[r²SCAN] tetragonal Hf2CrIn (No. 123): electric field gradient Vzz at Hf = 6.46 ×10²¹ V/m², EFG asymmetry (Hf) = 0.00, magnitude of the Hf quadrupole coupling constant = 526 MHz, highest NQR transition frequency for Hf = 113 MHz, electric field gradient Vzz at Cr = 5.41 ×10²¹ V/m², EFG asymmetry (Cr) = 0.00
[r²SCAN] cubic Sr6NbO8 (No. 225): electric field gradient Vzz at Sr = 8.78 ×10²¹ V/m², EFG asymmetry (Sr) = 0.56, magnitude of the Sr quadrupole coupling constant = 64.7 MHz, highest NQR transition frequency for Sr = 10.5 MHz, electric field gradient Vzz at Nb = 4.44 ×10²¹ V/m², EFG asymmetry (Nb) = 0.01